Calculated properties

compound  space group  method  result
ordered Si2.5Ge0.5N4  No. 82  PBEsol  cell volume 276.6 Å³; number of atoms in the cell 28
TiCoScSi2  No. 12  PBEsol  conventional cell volume 290.2 Å³; number of formula units Z 4
ThPdTe  No. 129  r2SCAN+rVV10  unit cell volume (Z = 2) 155.8 Å³; volume per atom 25.97 Å³
InLiP  No. 194  HSE06  cell volume (12 atoms) 249.7 Å³